Simulation summary

Within r2SCAN, the sodium lithium sulfide Na$_2$LiS$_3$ (Cm) is found to have an average distance from the S site to its first coordination shell of 2.143 angstrom.

Within r²SCAN+D3(BJ), Sc$_2$BiSbS$_6$ (Cm) is found to have an average distance from the S site to its first coordination shell of 2.711 angstrom.